Calculated properties

[r2SCAN+rVV10] KHgP (space group P6₃/mmc): crystallographic density D_x = 5.56 g/cm^3, formation energy with respect to competing phases = 34 meV per atom, cohesive energy = 2.12 eV/atom, DOS at E_F = 0.02 per eV per atom